Computed values

At the r²SCAN+rVV10 level, the (101) O₈SeTe₃ surface [P1̄] (Te-terminated, with O beneath) shows a theoretical forbidden gap width at the crystal surface of 2.75 eV.
According to r²SCAN+rVV10, the (101̄) AsS₂ surface [P2₁] (S-terminated, with S and As₂S₂ beneath) has a theoretical forbidden gap width at the crystal surface of 1.43 eV.
At the r²SCAN+rVV10 level, the (010) AgSrTe₃Y surface [Cmcm] (Sr-terminated, with 2 Te beneath) shows a theoretical forbidden gap width at the crystal surface of 0.94 eV.